Simulation summary

Ru₂TiY in P4/mmm, #123 by r2SCAN meta-GGA → interband ε2 (0.5 eV) 25, interband ε2 (0.75 eV) 21, interband ε2 (1 eV) 12, interband ε2 (1.25 eV) 19, interband ε2 (1.5 eV) 17, interband ε2 (2 eV) 25
B₆Co₂HfV in C2/m, #12 by r2SCAN meta-GGA → density of states within about 0.4 eV of the Fermi level 0.283 states/eV per atom
La2Mn12GaGe11 in Cm by r2SCAN meta-GGA → electrons per atom (filled shells, Ga 4s) 1.3, band centre from the Fermi level (filled shells, Ga 4s) -6.10 eV, electrons per atom (filled shells, Ga 4p) 2.3, band centre from the Fermi level (filled shells, Ga 4p) -3.04 eV, electrons per atom (filled shells, Ge 4s) 1.5, band centre from the Fermi level (filled shells, Ge 4s) -8.89 eV
AsCl₆MgRb in P312, #149 by r²SCAN+rVV10 → energy above hull 60 meV/atom, cohesive energy 3.13 eV/atom, density 2.52 g/cm³